DFT results

Q: What does optB88-vdW give for Nb4W (No. 166)?
A: The theoretical band gap is 0.00 eV.

Q: What does DD-PBE0 give for BaTiP2O8 (P-3m1)?
A: The theoretical band gap is 5.27 eV.
As measured, BaTiP2O8 (phase not stated) has a band gap of 3.8 eV (298 K).

Q: What does r2SCAN meta-GGA give for La6Ru3Bi (P21/m)?
A: The theoretical band gap is 0.00 eV.

Q: What does r2SCAN meta-GGA give for Ru6CuRhAl16 (No. 12) (+2% biaxial strain parallel to (001))?
A: The theoretical band gap is 0.00 eV.

Task: estimate the PBE0-1/3 result for MgCdSeS (No. 109).
Answer: theoretical band gap 2.63 eV

Task: estimate the HSE06 hybrid DFT result for K4ZnCdPbSn (No. 8).
Answer: theoretical band gap 0.44 eV

Q: What does HSE06 hybrid DFT give for LaPdGe2Si (No. 107) (biaxially strained by +2% in the (100) plane, cell otherwise fixed)?
A: The theoretical band gap is 0.00 eV.

Q: What does r²SCAN-L give for Ga5As2Bi3 (No. 119)?
A: The theoretical band gap is 0.00 eV.

Task: estimate the HSE06 hybrid DFT result for Cs5As6I (No. 187).
Answer: theoretical band gap 0.44 eV

Q: What does r²SCAN+D3(BJ)-ATM give for Cu5Ge (No. 155) (+2.4% biaxial strain parallel to (0001))?
A: The theoretical band gap is 0.00 eV.

Task: estimate the r2SCAN meta-GGA result for Ta2Ga3 (No. 2).
Answer: theoretical band gap 0.00 eV

Task: estimate the HSE12s result for a (101) film of BaSr2In3 (about 8 Å thick ({310} on the underlying cubic axes), with Al for the outermost In).
Answer: theoretical band gap 0.00 eV

Q: What does DFT-LDA give for TiRuAl2 (No. 216) (+2.25% biaxial strain parallel to (111))?
A: The theoretical band gap is 0.22 eV.

Task: estimate the HSE06 hybrid DFT result for CsU2O6 (No. 74).
Answer: theoretical band gap 2.88 eV

Task: estimate the HSE06 hybrid DFT result for Hf2N (No. 136).
Answer: theoretical band gap 0.00 eV

Task: estimate the HSE12s+SOC result for Pt3Rh (No. 221).
Answer: theoretical band gap 0.00 eV